Simulation summary

Li3CrTcO5 [P1, triclinic]
functional: r2SCAN+rVV10
conventional cell volume: 171.6 Å³
number of atoms in the cell: 20

ReTe2 [Pa-3]
functional: PBEsol
conventional cell volume (12 atoms): 269.8 Å³

Nb2AsP [Pmc2_1, orthorhombic]
functional: r2SCAN+SOC
conventional cell volume (8 atoms): 138.8 Å³

WMo2O6 [P42/mnm]
functional: PBEsol
conventional cell volume (Z = 2): 195.4 Å³